DFT results

Within r2SCAN with HSE06 band edges, Ga vacancy in defect chalcopyrite ZnGa2S4 (I-4) (site 2b at 0 0 0.5) (remark: further charges may be stable) is found to have a (2+/3+) CTL above the VBM of 0.26 eV, a (2+/3+) CTL below the CBM of 3.28 eV, a (+/2+) CTL above the VBM of 0.81 eV, a (+/2+) CTL below the CBM of 2.73 eV, a (-/+) CTL above the VBM of 1.43 eV and a (-/+) CTL below the CBM of 2.12 eV.

Within DD-RSH-CAM, Vac_O in orthorhombic Al₂CaSr₅O₈F₂ (No. 42) (8c site (0, 0.15, 0.48)) (remark: further charges may be stable) is found to have a (0/2+) CTL above the VBM of 4.72 eV and a (0/2+) CTL below the CBM of 3.09 eV.

Vac_As in CuAu-ordered Ga₂AsP (No. 115) was studied in DD-RSH-CAM, where its (-/+) CTL above the VBM equals 0.81 eV and its (-/+) CTL below the CBM equals 1.09 eV.

Within r2SCAN+rVV10 with HSE06 band edges, Sn on Bi's site in La3Cu3Bi4 (I-43d) is found to have a (-/0) CTL above the VBM of 0.10 eV and a (-/0) CTL below the CBM of 0.44 eV.

Y_Hf-Zr_Hf in monoclinic hafnium oxide (No. 14) was studied in PBE0, where its (0/+) CTL above the VBM equals 0.60 eV and its (-/0) CTL above the VBM equals 0.84 eV.

Ca_Er in tetragonal erbium phosphate (No. 141) was studied in r2SCAN with HSE06 band edges (remark: further charges may be stable; 4f levels left out), where its (-/0) CTL above the VBM equals 1.20 eV and its (-/0) CTL below the CBM equals 6.88 eV.

Within r2SCAN+rVV10 with HSE06 band edges, Tl_S in tetragonal TlLiS (No. 129) (remark: further charges may be stable) is found to have a (2+/3+) CTL above the VBM of 0.93 eV, a (2+/3+) CTL below the CBM of 0.58 eV, a (+/2+) CTL above the VBM of 1.14 eV, a (+/2+) CTL below the CBM of 0.36 eV, a (-/+) CTL above the VBM of 1.50 eV and a (-/+) CTL below the CBM of 0.01 eV.